{"compound": "Lu3AlO6", "space_group": "#36", "system": "Zr_Lu, Wyck. 4a, frac. coords. 0 0.1 0, most defect-favoring growth limit", "method": "r2SCAN with HSE06 band edges", "remark": "further charges may be stable", "defect formation energy at the valence band maximum (q = +1) [eV]": -3.92, "defect formation energy at the valence band maximum (q = -1) [eV]": 7.01, "defect formation energy at the valence band maximum (q = -2) [eV]": 12.94}
{"compound": "(112)-oriented Be2PoTe surface", "space_group": "#115", "method": "r2SCAN+rVV10", "specific surface energy [J m⁻²]": 0.52}
{"compound": "ScInW2O8", "space_group": "#164", "system": "6 GPa", "method": "r²SCAN", "static relative permittivity": 11.5}
{"compound": "RbCu2Br3", "space_group": "#63", "method": "r2SCAN+rVV10", "absolute value of eQV_zz/h at the copper nucleus [MHz]": 15.2, "highest pure quadrupole resonance frequency of copper [MHz]": 8.46}
{"compound": "TiVNi6", "space_group": "#187", "method": "r²SCAN", "B0 [GPa]": 223}
{"compound": "K4InBrCl4", "space_group": "Cm", "method": "r²SCAN", "lattice constant a [Å]": 14.24, "unit-cell edge length b [Å]": 6.374, "c [Å]": 10.07, "density [g/cm^3]": 2.531, "mean nearest-neighbour (NN) spacing [Å]": 3.136, "conventional-cell β [deg]": 134.9}
{"compound": "RbAgCeF6", "space_group": "#149", "method": "r2SCAN shifted to the HSE06 gap", "refractive index extrapolated to infinite wavelength": 1.50, "high-frequency dielectric constant": 2.24, "refractive index at 589 nm": 1.53, "zero-frequency electronic birefringence Δn(0)": 0.063, "birefringence at 589 nm": 0.090, "νd": 15}
{"compound": "BaAgPS4", "space_group": "I-4", "method": "mBJ", "direction-averaged hole mass mh (harmonic mean) [m_0]": 3.131, "median energy of optical excitations [eV]": 7.570}
{"compound": "YZnSn", "space_group": "#194", "method": "r²SCAN", "Drude plasma energy [eV]": 2.2, "square root of the mean-square Fermi velocity [×10⁶ m/s]": 0.53, "ω_log [meV]": 14, "Allen–Dynes root-mean-square phonon frequency ω2 [meV]": 16, "electron-phonon coupling constant λ times mean square phonon energy [meV²]": 37, "phonon energy at which the cumulative electron-phonon coupling λ(ω) reaches half its total [meV]": 16}
{"compound": "Si(110) with a Zr3Cu4Si2 overlayer", "method": "r2SCAN with HSE06 band edges", "remark": "this method failed its lab check", "n-type Schottky barrier height [eV]": 0.21, "p-type Schottky barrier height [eV]": 0.91}
{"compound": "La2MgNi3Sb4", "space_group": "#115", "method": "r²SCAN", "density of states at the Fermi energy [per eV per atom]": 0.35}
{"compound": "HfZrS2Se2", "system": "Bi substituting for Se (site 1 of 4) in a sheet, 1 in 12", "method": "PBEsol", "calculated width of the largest electronic gap close to EF [eV]": 0.452, "calculated gap between the highest occupied and lowest unoccupied levels [eV]": 0.000}